Calculated properties

crystal & space group & theory & result \\
\hline
Dy$_{4}$N$_{2}$Te$_{3}$ & P2$_{1}$/c, No. 14 & r2SCAN+rVV10 & cell volume (Z = 4) 920.5 Å³ \\
KCr(SO$_{4}$)$_{2}$ & C2/m, No. 12 & r2SCAN+U & cell volume (Z = 2) 323.3 Å³ \\
LaMnSi2 & Cmcm & r²SCAN & cell volume 314.1 Å³; number of formula units Z 4 \\
Hf$_{4}$NbMo & Cmmm, No. 65 & HSE06 & cell volume 246.0 Å³; number of atoms in the cell 12 \\
Ti2Ir2SiGe & P-6m2 & MS-PBEl & cell volume 87.53 Å³; number of formula units Z 1 \\
Ga$_{2}$BiAsO$_{8}$ & Cmmm, No. 65 & SevenNet-0 (machine-learned potential) & cell volume (Z = 2) 267.7 Å³; volume per atom 11.15 Å³ \\
K$_{3}$Au$_{3}$Sb$_{2}$ & R$\bar{3}$m, No. 166 & r²SCAN & cell volume (hexagonal axes) 733.4 Å³; number of formula units Z 3 \\
C$_{2}$H$_{8}$NO$_{2}$P & P2$_{1}$/c, No. 14 & r2SCAN+rVV10 & cell volume 459.8 Å³; number of formula units Z 4 \\
CdI2-type NiO$_{2}$ & - & PET-MAD-S 1.6+D3(BJ) (machine-learned potential) & cell volume (Z = 1) 29.89 Å³ \\
TlAlTe$_{2}$ & C2/m, No. 12 & r2SCAN+rVV10 & cell volume 514.9 Å³; number of formula units Z 4 \\
rock-salt ScP & Fm$\bar{3}$m, No. 225 & PET-MAD-S 1.6 (machine-learned potential) & cell volume (Z = 4) 151.0 Å³; volume per atom 18.88 Å³ \\
triclinic hilgardite (Ca$_{2}$B$_{5}$O$_{9}$Cl·H$_{2}$O) & P1, No. 1 & r²SCAN & cell volume 205.4 Å³; number of atoms in the cell 20 \\